Computed values

r2SCAN+U gives MoO₅P in P4/n (remark: the magnetic order is undecided) a magnetic moment per formula unit of 1.00 μB.